Simulation summary

| formula | symmetry | method | bulk modulus [GPa] |
|---|---|---|---|
| calcite-type vanadium(III) borate | - | r²SCAN+U | 204 |
| CdZnAgTi | P4mm, tetragonal | DFT-PBEsol | 109 |